According to PBEsol, AgAu in #141 has a unit-cell volume (8 atoms) of 134.4 Å³ and a volume per atom of 16.80 Å³.

At the PBEsol level, B2Ru in #70 shows a unit-cell volume (24 atoms) of 210.3 Å³.

According to r²SCAN, Y12Co6In in Im-3 has a unit-cell volume of 924.9 Å³, a number of formula units Z of 2 and a volume per atom of 24.34 Å³.

At the r²SCAN level, Na3O8PtSc3 in #166 shows a unit-cell volume (hexagonal axes) of 551.7 Å³, a number of formula units Z of 3 and a volume per atom of 12.26 Å³.

At the rMS-RPBEl level, Ti8SiC3 in R-3m shows a unit-cell volume (hexagonal axes, 36 atoms) of 538.8 Å³.

According to PET-MAD-S 1.6 (machine-learned potential), HfMoC2 in P4/mmm has a unit-cell volume (Z = 1) of 44.86 Å³.

According to r²SCAN+U, F6Mn4O in #137 has a unit-cell volume of 264.9 Å³ and a number of formula units Z of 2.

At the r²SCAN+rVV10 level, MgSb2SiTe6 in #148 shows a unit-cell volume (hexagonal axes, Z = 12) of 3744 Å³.

According to PBEsol, ordered Ba0.5Sr0.25Ca0.25 in #99 has a unit-cell volume (4 atoms) of 207.4 Å³.

At the PBE+U level, CsAg2Fe2F7 in I4/mmm shows a unit-cell volume of 377.0 Å³ and a number of formula units Z of 2.

At the r²SCAN level, BaCo2P2 in #139 shows a unit-cell volume (10 atoms) of 178.6 Å³.

At the r²SCAN level, NbS48V27 in #12 shows a unit-cell volume (152 atoms) of 2722 Å³.

According to PET-OMat-S (machine-learned potential), AsGa4NP2 in #160 has a unit-cell volume (hexagonal axes) of 461.1 Å³ and a number of formula units Z of 3.

At the PBEsol level, BiI4O4Y3 in #25 shows a unit-cell volume (Z = 1) of 285.1 Å³ and a volume per atom of 23.76 Å³.

According to PET-OMAD-S (machine-learned potential), hcp Sr in P63/mmc has a unit-cell volume of 104.2 Å³, a number of atoms in the cell of 2 and a volume per atom of 52.11 Å³.

According to PBEsol+D3(BJ), Bi2Ca4S in #69 has a unit-cell volume of 829.4 Å³ and a number of formula units Z of 4.